Task: estimate the r2SCAN shifted to the HSE06 gap result for AgMnIO₆ (P312).
Answer: calculated energy difference ΔE (absorption onset minus band gap) 0.46 eV, lowest photon energy with direct absorption coefficient α_dir ≥ 10 μm⁻¹ 2.68 eV, α_direct at λ = 589 nm 0.012 per μm and η_max of an ideal 0.5 μm thick solar cell (direct transitions only) 11.6 %

Q: What does r2SCAN+rVV10 shifted to the HSE06 gap give for Ba₃Sr₃Sb₂N₂ (P6₃/mmc)?
A: The calculated energy difference ΔE (absorption onset minus band gap) is 0.17 eV, the lowest photon energy with direct absorption coefficient α_dir ≥ 10 μm⁻¹ is 2.15 eV, the α_direct at λ = 589 nm is 9.1 per μm and the η_max of an ideal 0.5 μm thick solar cell (direct transitions only) is 29.1 %.

Q: What does r2SCAN+U+rVV10 shifted to the HSE06 gap give for molybdenum pentoxide (Pmmn)?
A: The calculated energy difference ΔE (absorption onset minus band gap) is 0.29 eV, the lowest photon energy with direct absorption coefficient α_dir ≥ 10 μm⁻¹ is 2.53 eV, the α_direct at λ = 589 nm is 6.8 per μm and the η_max of an ideal 0.5 μm thick solar cell (direct transitions only) is 21.1 %.

Task: estimate the r2SCAN shifted to the HSE06 gap + SOC result for LiCaBi (P6̄2m).
Answer: calculated energy difference ΔE (absorption onset minus band gap) 0.53 eV, lowest photon energy with direct absorption coefficient α_dir ≥ 10 μm⁻¹ 1.91 eV, α_direct at λ = 589 nm 20 per μm and η_max of an ideal 0.5 μm thick solar cell (direct transitions only) 17.3 %